formula  space group  theory  result
Ta3Ga2  P4/mbm  r2SCAN+rVV10  unit cell volume 162.9 Å³; number of formula units Z 2
Mo2NiAg  Pmm2  EAM (force field)  unit cell volume (4 atoms) 64.05 Å³
Co2AlGe2  P-3m1  PBEsol  unit cell volume 66.02 Å³; number of formula units Z 1
IrAuS4  P2/m  MACE-MPA-0 (machine-learned potential)  unit cell volume (Z = 1) 115.4 Å³